crystal & functional & remark & electron barrier from the lower sheet into the upper [eV] \\
\hline
2D heterostructure HfNI/HgI2 & r²SCAN+rVV10 with HSE06 band edges & - & 0.052 \\
2D heterostructure MoTeSe/PtSeTe & r²SCAN+rVV10 with HSE06 band edges & - & -0.389 \\
2D heterostructure PtS2/PtSe2 & r²SCAN+rVV10 with HSE06 band edges & - & -0.110 \\
2D heterostructure HfNCl/Bi2Te3 & r²SCAN+rVV10 with HSE06 band edges & - & 0.892 \\
SnSb2Te4 on Bi2Te3 & r²SCAN+rVV10 with HSE06 band edges & unreliable, as it has next to no gap & 0.567 \\
HfNCl on MoS2 & r²SCAN+rVV10 with HSE06 band edges & - & 0.0745 \\
PtSeTe on PtSe2 & r²SCAN+rVV10 with HSE06 band edges & - & 0.244 \\
2D heterostructure SrFI/InSe & r²SCAN+rVV10 with HSE06 band edges & - & 2.28 \\
SnSe2 on SnS & r²SCAN+rVV10 with HSE06 band edges & unreliable, as it has next to no gap & -1.49 \\
2D heterostructure CaI2/MgAl2S4 & r²SCAN+rVV10 with HSE06 band edges & - & 0.495 \\
2D heterostructure MoTe2/HfS2 & r²SCAN+rVV10 with HSE06 band edges & - & 1.04 \\